Computed values

crystal	symmetry	theory	result
NbSeF9	R3	r2SCAN+rVV10	conventional cell volume (hexagonal axes, Z = 12) 1942 Å³
Ta3ZnN	No. 63	DFT (r2SCAN)	conventional cell volume (Z = 4) 283.0 Å³
ordered Cd0.4Hg0.6Se0.4Te0.2S0.4	No. 6	PET-OMAD-S+D3(BJ) (machine-learned potential)	volume of the conventional unit cell 544.4 Å³; number of atoms in the cell 20
pretulite (ScPO4)	-	DFT-PBEsol	volume of the unit cell (Z = 4) 249.5 Å³